Crystal, Symmetry, Theory, Remark, Result
1T-HfSe₂, No. 164, rev-vdW-DF2, -, volume of the conventional unit cell (3 atoms) 74.65 Å³
TiRh₃Au₅, No. 44, PET-OMat-S (machine-learned potential), -, unit cell volume 293.5 Å³; number of formula units Z 2
YInGaAs3, C2/m, GGA-PBE, -, cell volume 561.1 Å³; number of atoms in the cell 24; volume per atom 23.38 Å³
Mg₂Zn₄Se₄STe, No. 1, GGA-PBEsol, -, unit-cell volume (12 atoms) 287.0 Å³
BaSrO₂, No. 65, r²SCAN, doubtful: two programs disagree under PBEsol, conventional cell volume 399.6 Å³; number of formula units Z 4
antifluorite Li₂S, No. 225, GGA-PBEsol, -, volume of the unit cell (Z = 4) 180.8 Å³
NiRuPt6, C2/m, r²SCAN, -, conventional cell volume 235.0 Å³; number of formula units Z 2
YGa₂, No. 191, r²SCAN+rVV10, -, cell volume V 61.74 Å³; number of atoms in the cell 3
TiNbCN, No. 12, r²SCAN+rVV10, -, volume of the unit cell 332.3 Å³; number of formula units Z 8
Y₃SnN, No. 221, HSE06, -, volume of the conventional unit cell (Z = 1) 108.7 Å³; volume per atom 21.74 Å³
BaSnTi₂O₆, No. 107, GGA-PBE, -, cell volume V (20 atoms) 295.3 Å³; volume per atom 14.77 Å³
Bi₅SbAs₆, No. 8, LDA, -, unit cell volume 636.9 Å³; number of formula units Z 2
La₄BiAs₂Te, No. 10, r²SCAN+SOC, -, cell volume 259.7 Å³; number of formula units Z 1
KIr(SO₄)₂, No. 12, r²SCAN, -, volume of the unit cell 326.2 Å³; number of formula units Z 2
MgY2Au, P4/mmm, OFR2, -, unit cell volume (Z = 1) 97.21 Å³
NaNiP₃O₉, No. 146, r²SCAN+U, -, "cell volume V (hexagonal axes, 42 atoms) 578.3 Å³"